1. Zr₂WO₁₂P₂ (Pbcn), O interstitial, in the growth that favours it most: r2SCAN with HSE06 band edges defect formation energy E^f for a mid-gap Fermi level 2.58 eV
2. VCrBa₂SO₅ (I4mm), on the lattice of Ba2CrNbSO5: PBEsol softest optical mode frequency at q = 0 (negative if unstable) -261.2 cm-1
3. intermetallic Nb₂Pt₉Al (P4/mmm), Au on the Pt site (site 3 of 4), 1 in 18: PET-OMat-S (machine-learned potential) substitutional energy 1.3 eV
4. FeCuBr₂I₂ (C2): r²SCAN calculated band gap 0.8 eV
5. P2₁/c NdSe₂(100)/Amm2 BaTiO₃(100): r2SCAN+rVV10 with HSE06 band edges (remark: 4f levels left out) valence-band edge of NdSe₂ above that of BaTiO₃ 1.38 eV, conduction-band edge of NdSe₂ above that of BaTiO₃ -1.69 eV
6. C₁₀H₄N₄S₄ (P2₁/c): r2SCAN+rVV10 effective hole mass parallel to b 0.72 m₀, hole effective mass mh* at 17° to the [101] axis 0.91 m₀
7. lanthanum cerium copper silicide LaCeCu₂Si₂ (P-3m1): HISS calculated band gap 0.0 eV
8. SnBe₂GeP₄ (Pmn2₁): r²SCAN bulk modulus B 85 GPa
9. radium thorium phosphide RaThP₂ (R-3m): r2SCAN+rVV10 energy above the convex hull 0.0 meV atom⁻¹, cohesive energy 5.26 eV atom⁻¹, density ρ 6.98 g/cc, ΔHf (incl. SOC) -1.480 eV atom⁻¹
10. SnLi₄SiS₆ (P1), +4.5% uniaxial strain along [100]: HSE06 calculated band gap 3.5 eV
11. magnesium tin oxide MgSnO₃ (Imma): r²SCAN Γ-point frequency of the computational cell's topmost phonon branch 747.7 cm-1
12. lanthanum copper silicide LaCuSi₂ (R-3m): LDA mean density of states in a window of roughly ±0.2 eV centred on EF 0.309 states/eV per atom, Fermi velocity averaged over the Fermi surface 4.891 10⁵ m/s
13. MnSiN2 (Pna21), at 300 K: r²SCAN third-order force as a percentage of the second-order force for classical thermal displacements 13, percent of heat-carrying phonon scattering due to four-phonon processes 5, Wigner coherence term as a percentage of total κL 0.00
14. Au₂Cs₆I₃Br (C2/m): r2SCAN+rVV10 formation energy per atom -1.3 eV atom⁻¹
15. SnCu₂BaSe₃S (P1): r2SCAN+rVV10 B/G ratio 2.10, longitudinal wave velocity 3.43 km s⁻¹, transverse speed of sound 1.85 km s⁻¹, mean sound speed 2.06 km s⁻¹, Debye temperature θD 208 K, minimum lattice thermal conductivity κ_min 0.46 W/m-K
16. InSeO₄H (P-1), Ni on the In site, site 2i at 0.11 0.02 0.19: r2SCAN with HSE06 band edges (remark: further charges may be stable) unpaired-electron count n_unp at a net charge of +1 0.00, unpaired-electron count n_unp at a net charge of 0 1, unpaired-electron count n_unp at a net charge of -1 2
17. H₄Hg₂P₂BrCl (Pmm2): HSE06+D3(BJ) calculated band gap 3.7 eV
18. intermetallic MgRuPtGa (F-43m): r²SCAN perceptual lightness L* 76, a* value 0.00, yellowness (b*) 5, metric chroma C*ab 5
19. In₃GaAsBi₃ (R3m): r²SCAN (remark: metallic, and in good metals electrons carry most of the heat; the lattice part leaves out scattering by electrons, so may be too high) softest optical mode frequency at q = 0 (negative if unstable) 22.32 cm-1, average lattice thermal conductivity at 300 K 4.156 W/m-K, lattice thermal conductivity perpendicular to the c axis at 300 K 4.659 W/m-K, mean κ_lat of the monoisotopic crystal at T = 300 K 4.162 W/m-K
20. Ca2BiGaO6 (P21/c), Tm on Ca's site, in equilibrium with the phases into which the crystal would decompose: r2SCAN with HSE06 band edges (remark: further charges may be stable) formation energy (charge +1, Fermi level at VBM) -1.59 eV, formation energy (charge 0, Fermi level at VBM) 1.14 eV
21. Hf3Pd2Zn (P4mm): r²SCAN R(450 nm) 49 %, R(550 nm) 49 %, R(633 nm) 52 %, R(650 nm) 52 %
22. titanium tantalum nitride TiTaN₂ (P6₃/mmc), (20-21) face: r²SCAN surface energy 2.2 J/m²
23. C₁₆H₂₀O (P2₁): r2SCAN+rVV10 elastic tensor component C11 16.1 GPa, elastic tensor component C12 6.7 GPa, elastic tensor component C13 9.6 GPa, elastic tensor component C22 13.7 GPa, elastic tensor component C23 9.0 GPa, elastic tensor component C33 23.2 GPa
24. AgBi2Se3Cl (P21/m), holes: r2SCAN + SOC (remark: The undoped crystal's own electrons and holes change the coefficient by 10 μV/K or more up to 10¹⁸ per cm³ at 600 K and up to 10¹⁹ at 900 K, and the second set's often at heavier doping and lower temperature too. Those values hang on the gap, and on giving electrons and holes the same relaxation time. r2SCAN usually makes a gap too narrow. HSE06 gives these bands a gap of 0.81 eV) Seebeck coefficient α for a doping density of 1e+18/cm³ at 600 K 404 μV/K, Seebeck coefficient α for a doping density of 1e+19/cm³ at 600 K 504 μV/K, Seebeck coefficient α for a doping density of 1e+20/cm³ at 600 K 312 μV/K, Seebeck coefficient α for a doping density of 1e+21/cm³ at 600 K 122 μV/K